First-principles data

Q: What does r2SCAN meta-GGA give for NiIrSb (space group P4/nmm, No. 129)?
A: The absorption of a small sphere in water (400 to 700 nm) is 15 μm²/μm³ and the absorption of a small sphere in water (700 to 1350 nm) is 4.4 μm²/μm³.

Task: estimate the r2SCAN+U result for RbPbMoF₆ (space group Imma, No. 74).
Answer: energy above hull 31 meV/atom, density 5.05 g/cm³ and formation energy with spin-orbit coupling -2.727 eV/atom

Task: estimate the r2SCAN+rVV10 result for SrFeGe (space group P4/nmm, No. 129).
Answer: plasma frequency 0.58 eV, rms Fermi velocity 2.32 ×10⁵ m/s, resistivity times mean free path 388 ×10⁻¹⁶ Ω m², lowest plasma frequency 0.26 eV, highest plasma frequency 0.69 eV and resistivity times mean free path along best axis 286 ×10⁻¹⁶ Ω m²

Q: What does r2SCAN+rVV10 give for ZnInAlTe₄ (space group I4̄, No. 82)?
A: The bulk modulus is 35 GPa.

Q: What does r2SCAN+U give for MgNb₄VO₁₂ (space group P1, No. 1)?
A: The bulk over shear modulus is 1.80, the longitudinal sound speed is 6.25 km/s, the transverse sound speed is 3.53 km/s, the mean sound speed is 3.92 km/s, the Debye temperature is 509 K and the minimum lattice thermal conductivity is 1.4 W/(m K).

Task: estimate the HSE06 hybrid DFT result for MgMn₄O₈ (space group Pm, No. 6).
Answer: theoretical least direct gap 2.71 eV

Task: estimate the r2SCAN+U result for Ca₂MnSbO₆ (space group P2₁/m, No. 11) (at T = 600 K).
Answer: lattice thermal conductivity within one 100 nm grain (a) 2.1 W/(m K), lattice thermal conductivity within one 100 nm grain (b) 2.8 W/(m K) and lattice thermal conductivity within one 100 nm grain (c) 2.1 W/(m K)

Q: What does r2SCAN meta-GGA give for AgSiF₅ (space group C2/c, No. 15)?
A: The strongest infrared line is 284 cm-1, the strongest infrared line's intensity is 714 km/mol, the total infrared intensity is 2346 km/mol and the highest polar longitudinal frequency is 891 cm-1.

Q: What does r2SCAN meta-GGA give for Ta₆Nb₃Te₂S₃ (space group P2₁/m, No. 11)?
A: The density is 10.67 g/cm³, the energy above competing phases is 10 meV/atom, the cohesive energy is 6.36 eV/atom and the states at Fermi level is 0.46 per eV per atom.

Q: What does r2SCAN+U give for Mg2AlCr2F15 (space group P1) (remark: the crystal is unstable)?
A: The energy to give off F2 is 1.62 eV per molecule.

Task: estimate the HSE06 hybrid DFT result for BaIr2Ni (space group R3m) (remark: without LO-TO splitting).
Answer: highest zone-center phonon 235 cm-1

Q: What does HSE06 hybrid DFT give for CaHg₃Ti₄O₁₂ (space group Im3̄, No. 204)?
A: The theoretical least direct gap is 3.08 eV.